Computed values

formula  space group  system  functional  density of states within about 0.4 eV of the Fermi level [states/eV per atom]
PdCd  P4/mmm  neutral Cd-on-Pd antisite, 32-atom cell  r²SCAN  0.326